DFT results

r2SCAN, quasi-harmonic to first order gives zircon-type LuPO4 in I41/amd, no. 141 an α_V B_T (300 K, r²SCAN) of 2.13 MPa/K.